With r²SCAN, we obtain for Hf2ZrRh3 [P4/mmm] a Vzz at the Hf nucleus of 1.24 ×10²¹ V/m², a ηQ(Hf) of 0.00, a Hf quadrupolar coupling magnitude of 101 MHz, a highest nuclear quadrupole resonance frequency of hafnium of 21.7 MHz, a Vzz at the Zr nucleus of -5.17 ×10²¹ V/m² and a ηQ(Zr) of 0.00.